Simulation summary

r2SCAN+rVV10 predicts that the (001) facet of Ba2SiP2 [P21/c, no. 14] (top layer Si, then Ba) has an E_surf of 0.77 J/m2.
PBEsol predicts that ZrPtGa [P63/mmc, no. 194] (under uniaxial strain of +0.75% in the [11-20] direction) has a wavenumber of the lowest-lying optical phonon at the Brillouin zone centre (negative if imaginary) of 62.65 cm⁻¹.
r2SCAN+rVV10 shifted to the HSE06 gap gives C8H12N2O3 [P21, no. 4] a refractive index n at 31° from [100] (λ = 589 nm) of 1.57, a refractive index along the b axis at 589 nm of 1.66 and a principal refractive index at 589 nm (axis inclined 14° to c) of 1.72.
rVV10 predicts that Pt4S3Se2Te3 [P3m1, no. 156] has an atomic volume of 23.1 Å3/atom.
HSE06 gives TlCrSnS4 [Pm, no. 6] a calculated bandgap energy of 1.23 eV.
dielectric-dependent PBE0 gives the amorphous Si0.8Tm0.2O1.9/4H-SiC insulator-semiconductor interface (remark: a learned potential made the glass; 4f levels left out) a calculated energy gap of the insulator of 8.407 eV.
r2SCAN with HSE06 band edges gives interstitial N in Sr3GaN3 [P63/m] an unpaired-electron count n_unp at a net charge of +2 of 1 and an unpaired-electron count n_unp at a net charge of 0 of 1.
r2SCAN+U predicts that InAlVF6 [P312] has a saturation magnetisation μ_0M_s of 0.25 T.
r2SCAN with spin–orbit coupling gives CuMnIrS4 [Imma, no. 74] a magnetic polarization J (spin only) of 0.30 T.
HLE17 predicts that AgCuSc2Se4 [I-42m, no. 121] (under uniaxial strain of +0.75% in the [001] direction) has a calculated lowest direct band-gap energy E_dir of 1.779 eV.
r2SCAN gives La3ScAl8 [R3m, no. 160] an atomic volume of 21.3 Å3/atom.
PET-OMAD-S (machine-learned potential) predicts that Si3CSn2 [Imm2] (-0.75% biaxial strain in the (100) plane) has a wavenumber of the lowest-lying optical phonon at the Brillouin zone centre (negative if imaginary) of 53.41 cm⁻¹.
r2SCAN predicts that TiPtCu2 [P21/m] has an elastic stiffness C11 of 289 GPa, an elastic stiffness C12 of 112 GPa, an elastic stiffness C13 of 133 GPa, an elastic stiffness C22 of 285 GPa, an elastic stiffness C23 of 111 GPa and an elastic stiffness C33 of 286 GPa.
r2SCAN predicts that the (001) surface of AgInP2O7 [P21/c] (ending in half a plane of O over half a plane of O, P, P, O, O, half a plane of O, half a plane of O, O, Ag, 2 In, Ag, O, 2 O, 2 O, O, O, P, P, P, P, O, O, 2 O, 2 O and O) has an occupied surface-state energy relative to the VBM of 1.11 eV and a half the trace of the surface stress tensor (tensile positive) of 0.1 N/m.
HSE06 gives KYMnWO6 [P21, no. 4] a calculated bandgap energy of 3.36 eV.
r2SCAN+rVV10 predicts that Tl2CeNdS4 [P2/m, no. 10] (remark: 4f levels left out) has a formation energy relative to the convex hull of 0.0 meV/atom, a calculated density of 6.11 g/cm3 and a net magnetisation (Nd-4f moments not included) of 0.00 μB per formula unit.
r2SCAN shifted to the HSE06 gap gives KTlO [C2/m, no. 12] a static refractive index n(0) of 2.19, an ε∞ of 4.81, a n(589 nm) of 2.39, an optical birefringence (λ → ∞) of 0.069, a birefringence Δn at 589 nm of 0.045 and a direct absorption onset at α = 1 μm⁻¹ of 2.55 eV.
r2SCAN gives Ti2TaIr3 [Pmma, no. 51] an unscreened Drude ħω_p of 3.97 eV, a minimum Drude plasma frequency over polarization directions of 3.27 eV, an energy of the lowest plasmon mode of 13.60 eV, a solar absorptance of an opaque sample of 42 %, a visible light transmission (VLT) through a 10 nm film of 17 % and a bandwidth of hyperbolic dispersion of 0.00 eV.
HSE06 gives the (100) facet of In3Ga2P5 [I-4m2, no. 119] (t_film = 6.0 Å) an E_vac − E_CBM of 4.52 eV.
r2SCAN+rVV10 predicts that BaAl2Te2Se2 [Cccm, no. 66] has a Ba phonon band center of 74 cm⁻¹, an Al phonon band center of 297 cm⁻¹, a Te phonon band center of 103 cm⁻¹ and a Se phonon band center of 130 cm⁻¹.
r2SCAN+rVV10 predicts that Rb3CaPb2Cl9 [P-3m1, no. 164] has a formation energy relative to the convex hull of 74 meV/atom, a cohesion energy of 3.53 eV atom⁻¹, a calculated density of 3.38 g/cm3 and a ΔEf with SOC of -1.979 eV atom⁻¹.
r2SCAN predicts that La2Co2SnC [Immm, no. 71] has a ρ × λ (worst axis) of 30.0 ×10⁻¹⁶ Ω m².
r2SCAN shifted to the HSE06 gap predicts that Sr2MgIrO6 [Fm-3m, no. 225] has a direct absorption coefficient at 589 nm of 0.80 per μm and a η_max of an ideal 0.5 μm thick solar cell (direct transitions only) of 14.5 %.
PET-OMAD-S (machine-learned potential) predicts that Zr6FeGaSn [P-6] (-2% biaxial strain in the (0001) plane) has an atomic volume of 19.7 Å3/atom.